At the r2SCAN meta-GGA level, Y$_2$Pt$_4$GeSi$_3$ in P-4m2 shows an unscreened free-electron (Drude) plasma energy of 4.97 eV, a smallest principal value of unscreened ħω_p of 3.58 eV, a lowest plasmon energy of 18.23 eV, a localised surface plasmon Q factor (−ε$_1$/ε$_2$) for 633 nm light of 0.17, an opaque-surface solar absorptance α$_{sol}$ of 43 % and a visible light transmittance of a 10 nm film of 37 %. At the r2SCAN meta-GGA level, Ca$_5$Al$_9$ in R-3m shows an unscreened free-electron (Drude) plasma energy of 3.40 eV, a smallest principal value of unscreened ħω_p of 1.98 eV, a lowest plasmon energy of 12.79 eV, a localised surface plasmon Q factor (−ε$_1$/ε$_2$) for 633 nm light of 0.03, an opaque-surface solar absorptance α$_{sol}$ of 38 % and a visible light transmittance of a 10 nm film of 19 %. According to r2SCAN meta-GGA, BaCaLa$_2$In$_4$ in R-3m has an unscreened free-electron (Drude) plasma energy of 3.49 eV, a lowest plasmon energy of 9.95 eV, a localised surface plasmon Q factor (−ε$_1$/ε$_2$) for 633 nm light of 0.41, an opaque-surface solar absorptance α$_{sol}$ of 39 %, a visible light transmittance of a 10 nm film of 26 % and a spectral width of the hyperbolic regime of 0.00 eV. According to r2SCAN meta-GGA, Zr$_3$Co$_2$Au$_3$ in P-62m has an unscreened free-electron (Drude) plasma energy of 2.97 eV, a smallest principal value of unscreened ħω_p of 2.68 eV, a lowest plasmon energy of 13.34 eV, a localised surface plasmon Q factor (−ε$_1$/ε$_2$) for 633 nm light of 0.07, an opaque-surface solar absorptance α$_{sol}$ of 43 % and a visible light transmittance of a 10 nm film of 23 %.